DFT results

LaYTl₂Te₃S (Pm, #6) / HSE06 / calculated energy gap: 1.61 eV
Pt₃Sn/AlSb (110) metal-semiconductor junction / r2SCAN / interfacial energy: -0.85 J/m^2
LaScAg₂F₈ (I4/mmm, #139) / PBEsol / orientationally averaged electronic relative permittivity εr,∞: 2.991 / mean long-wavelength refractive index: 1.729 / birefringence n∥ − n⊥ relative to the optic axis: 0.000
Rb2CdPuSe4 (P2/m) / r2SCAN+rVV10 / electron m* (∥ b): 7.4 m₀ / electron effective mass along a direction 2° from [101̄]: 15 m₀ / electron effective mass along a direction 7° from [101]: 30 m₀
K₃Tl₃NiBr₈ (R3̄m, #166) / r2SCAN+U+rVV10 / closest Ni–Br contact distance: 2.62 angstrom / closest K–Br contact distance: 3.20 angstrom / closest Tl–Br contact distance: 3.27 angstrom
Ag₃Rh(PO₄)₂ (C2/m, #12) / r2SCAN with spin–orbit coupling / S (undoped, highest-σ direction, 900 K): -502 μV/K / 900 K undoped thermopower along the axis of second-highest σ: -453 μV/K / intrinsic S at T = 900 K along the principal axis with the smallest σ: -481 μV/K
CuTa₂O₆ (Pmmm, #47) / r2SCAN / magnitude of the spin contribution to the copper magnetic moment in the presence of SOC: 0.66 μ_B / total spin mag. moment incl. SO coupling: 0.50 μB per formula unit
CeS2I2 (C2/m) / r2SCAN+rVV10 / ΔHf: -1.28 eV per atom